Calculations on AsBiSe₃ (space group #160) with r²SCAN+rVV10 yield a unit cell volume (hexagonal axes) of 389.4 Å³ and a number of formula units Z of 3.